Calculations on RbK3U2Te6 (C2/m, No. 12) with r²SCAN+rVV10 yield a distance to the convex hull of 0.0 meV per atom, an energy of cohesion of 3.78 eV per atom, a D(E<sub>F</sub>) of 0.18 per eV per atom, an unrenormalised electronic heat capacity coefficient of 4.9 mJ/(mol K²), a ρ of 5.25 g cm⁻³ and a ΔH<sub>f</sub> (incl. SOC) of -1.248 eV per atom.

With DFT (PBEsol), we obtain for hexagonal Zr<sub>2</sub>S (P6<sub>3</sub>/mmc) a lowest optical-branch frequency at the BZ center (negative for an imaginary mode) of 77.85 cm-1, a direction-averaged CLTE at 300 K of 6.194 10⁻⁶/K, a linear thermal expansivity normal to the c-axis at 300 K of 5.015 10⁻⁶/K, an α<sub>c</sub> at 300 K of 8.551 10⁻⁶/K, a Grüneisen parameter at 300 K of 1.206 and a heat capacity at constant pressure (300 K) of 70.20 J/(mol K).

Calculations on rhombohedral SrGe<sub>2</sub> (R-3m) with r2SCAN meta-GGA yield a distance to the convex hull of 37 meV per atom, an energy of cohesion of 3.72 eV per atom, a D(E<sub>F</sub>) of 0.13 per eV per atom, an unrenormalised electronic heat capacity coefficient of 0.90 mJ/(mol K²) and a ρ of 4.85 g cm⁻³.

With r²SCAN+rVV10, we obtain for trigonal YbSiCl (P-3m1) a distance to the convex hull of 58 meV per atom, an energy of cohesion of 4.38 eV per atom, a D(E<sub>F</sub>) of 0.38 per eV per atom, an unrenormalised electronic heat capacity coefficient of 2.70 mJ/(mol K²), a ρ of 5.76 g cm⁻³ and a ΔH<sub>f</sub> (incl. SOC) of -1.586 eV per atom.

Calculations on orthorhombic TiFeSi (Pnma) with PBEsol+DMFT yield an electronic specific heat coefficient of 2.919 mJ/(mol K²).

Calculations on monoclinic Rh<sub>2</sub>Al<sub>9</sub> (P2<sub>1</sub>/c) with r2SCAN meta-GGA yield a distance to the convex hull of 0.0 meV per atom, an energy of cohesion of 4.45 eV per atom, a D(E<sub>F</sub>) of 0.20 per eV per atom, an unrenormalised electronic heat capacity coefficient of 5.2 mJ/(mol K²) and a ρ of 4.25 g cm⁻³.

Calculations on rhombohedral Sc<sub>4</sub>RhAu<sub>2</sub>Ga (R-3m) with PBEsol+DMFT yield an electronic specific heat coefficient of 12.104 mJ/(mol K²).

With r2SCAN meta-GGA, we obtain for ZrGe2O6 (C2/c) a C<sub>V</sub> at 50 K of 27.0 J/(mol K), a C<sub>V</sub> at 100 K of 69.3 J/(mol K), a C<sub>V</sub> at 200 K of 127.8 J/(mol K), a C<sub>V</sub> at 298 K of 161.1 J/(mol K), a C<sub>V</sub> at 600 K of 202.5 J/(mol K) and a C<sub>V</sub> at 1000 K of 216.0 J/(mol K).

With r2SCAN meta-GGA, we obtain for Ti10Sn6Si (P-31m) a distance to the convex hull of 0.0 meV per atom, an energy of cohesion of 4.66 eV per atom, a D(E<sub>F</sub>) of 0.67 per eV per atom, an unrenormalised electronic heat capacity coefficient of 26.9 mJ/(mol K²), a ρ of 6.44 g cm⁻³ and a ΔH<sub>f</sub> (incl. SOC) of -0.477 eV per atom.

Calculations on monoclinic NaPdNpSe<sub>3</sub> (P2<sub>1</sub>/m) with r²SCAN+rVV10 yield a distance to the convex hull of 96 meV per atom, an energy of cohesion of 4.29 eV per atom, a D(E<sub>F</sub>) of 0.26 per eV per atom, an unrenormalised electronic heat capacity coefficient of 3.72 mJ/(mol K²), a ρ of 6.69 g cm⁻³ and a ΔH<sub>f</sub> (incl. SOC) of -1.189 eV per atom.

Calculations on tetragonal KPt<sub>4</sub>Ge<sub>4</sub> (I422) with r2SCAN meta-GGA yield a distance to the convex hull of 0.0 meV per atom, an energy of cohesion of 4.86 eV per atom, a D(E<sub>F</sub>) of 0.14 per eV per atom, an unrenormalised electronic heat capacity coefficient of 2.97 mJ/(mol K²), a ρ of 10.33 g cm⁻³ and a ΔH<sub>f</sub> (incl. SOC) of -0.478 eV per atom.

With PBEsol+DMFT, we obtain for a (110) surface slab of Co<sub>4</sub>Cu (around 12 Å thick, {210} surface in the parent cubic setting, substitutional Pt on the outermost Co sites) an electronic specific heat coefficient of 86.05 mJ/(mol K²).

Calculations on orthorhombic Rh<sub>5</sub>Sn<sub>3</sub> (Cmmm) with r2SCAN meta-GGA yield a distance to the convex hull of 1 meV per atom, an energy of cohesion of 5.02 eV per atom, a D(E<sub>F</sub>) of 0.56 per eV per atom, an unrenormalised electronic heat capacity coefficient of 10.64 mJ/(mol K²), a ρ of 11.32 g cm⁻³ and a ΔH<sub>f</sub> (incl. SOC) of -0.396 eV per atom.

With PBEsol+DMFT at 600 K with a fixed double counting, we obtain for orthorhombic TiPdSi (Pnma) a minimum of the magnetic-ion character at the VBM and at the CBM (DMFT, 0 if gapless or if the gap is set by a wide band) of 0.00 % and an electronic heat capacity coefficient by DMFT of 1.005 mJ/(mol K²).

With r2SCAN meta-GGA, we obtain for BaSrMgTeO6 (F-43m) a C<sub>V</sub> at 50 K of 38 J/(mol K), a C<sub>V</sub> at 100 K of 92 J/(mol K), a C<sub>V</sub> at 200 K of 161 J/(mol K), a C<sub>V</sub> at 298 K of 197 J/(mol K), a C<sub>V</sub> at 600 K of 233 J/(mol K) and a C<sub>V</sub> at 1000 K of 243 J/(mol K).

With r2SCAN meta-GGA, we obtain for Cu3Au13 (Amm2) a distance to the convex hull of 19 meV per atom, an energy of cohesion of 3.52 eV per atom, a D(E<sub>F</sub>) of 0.27 per eV per atom, an unrenormalised electronic heat capacity coefficient of 10.2 mJ/(mol K²), a ρ of 17.28 g cm⁻³ and a ΔH<sub>f</sub> (incl. SOC) of -0.012 eV per atom.

Calculations on Tm3PbC (Pm-3m) with r2SCAN meta-GGA yield a C<sub>V</sub> at 50 K of 55.5 J/(mol K), a C<sub>V</sub> at 100 K of 85.5 J/(mol K), a C<sub>V</sub> at 200 K of 106.0 J/(mol K), a C<sub>V</sub> at 298 K of 114.5 J/(mol K), a C<sub>V</sub> at 600 K of 122.0 J/(mol K) and a C<sub>V</sub> at 1000 K of 123.5 J/(mol K).

Calculations on monoclinic CaAg<sub>2</sub>RhF<sub>8</sub> (P2/m) with r2SCAN meta-GGA yield a distance to the convex hull of 42 meV per atom, an energy of cohesion of 3.87 eV per atom, a D(E<sub>F</sub>) of 0.28 per eV per atom, an unrenormalised electronic heat capacity coefficient of 7.9 mJ/(mol K²) and a ρ of 5.06 g cm⁻³.

Calculations on tetragonal Nb<sub>5</sub>SnGe<sub>2</sub> (I4/mcm) with r2SCAN meta-GGA yield a distance to the convex hull of 0.0 meV per atom, an energy of cohesion of 5.84 eV per atom, a D(E<sub>F</sub>) of 0.47 per eV per atom, an unrenormalised electronic heat capacity coefficient of 8.88 mJ/(mol K²), a ρ of 8.56 g cm⁻³ and a ΔH<sub>f</sub> (incl. SOC) of -0.447 eV per atom.

With r²SCAN+U, we obtain for Ag2ZnFeO4 (P2/m) a distance to the convex hull of 48 meV per atom, a D(E<sub>F</sub>) of 0.46 per eV per atom, an unrenormalised electronic heat capacity coefficient of 8.64 mJ/(mol K²) and a ρ of 6.78 g cm⁻³.

With r2SCAN meta-GGA, we obtain for hexagonal Nb<sub>3</sub>AsS<sub>3</sub> (P6<sub>3</sub>/m) a distance to the convex hull of 55 meV per atom, an energy of cohesion of 5.56 eV per atom, a D(E<sub>F</sub>) of 0.32 per eV per atom, an unrenormalised electronic heat capacity coefficient of 5.25 mJ/(mol K²) and a ρ of 5.26 g cm⁻³.

Calculations on hexagonal CaAgP (P6<sub>3</sub>/mmc) with r2SCAN meta-GGA yield a lowest optical-branch frequency at the BZ center (negative for an imaginary mode) of 55.41 cm-1, a direction-averaged CLTE at 300 K of 14.80 10⁻⁶/K, a linear thermal expansivity normal to the c-axis at 300 K of 13.77 10⁻⁶/K, an α<sub>c</sub> at 300 K of 16.88 10⁻⁶/K, a Grüneisen parameter at 300 K of 1.497 and a heat capacity at constant pressure (300 K) of 71.79 J/(mol K).

Calculations on Ca2CdP2 (Cmc21) with r2SCAN meta-GGA yield a C<sub>V</sub> at 50 K of 31.5 J/(mol K), a C<sub>V</sub> at 100 K of 73.5 J/(mol K), a C<sub>V</sub> at 200 K of 107.0 J/(mol K), a C<sub>V</sub> at 298 K of 116.0 J/(mol K), a C<sub>V</sub> at 600 K of 122.5 J/(mol K) and a C<sub>V</sub> at 1000 K of 124.0 J/(mol K).

With PBEsol+DMFT, we obtain for rhombohedral Co<sub>2</sub>NiSn<sub>2</sub> (R3m) an electronic specific heat coefficient of 10.225 mJ/(mol K²).